According to MACE-MPA-0 (machine-learned potential), a neutral Ga-on-Al antisite (site 1 of 2) in GaAl$_{4}$Sb$_{5}$ (space group Imm2, No. 44) (vs. pure elements, 30 atoms/cell) has an energy of formation of 0.0 eV.

According to r²SCAN, a neutral missing Zn atom in zincblende ZnS (space group F$\bar{4}$3m, No. 216) (at the Zn-rich extreme) has an energy of formation of 4.7 eV.

According to GGA-PBE, a neutral missing Si atom (next to 3 Mo, 5 Si and 2 W) in W$_{2}$MoSi$_{6}$ (space group Fmmm, No. 69) (vs. pure elements, 27 atoms/cell) has an energy of formation of 2.7 eV.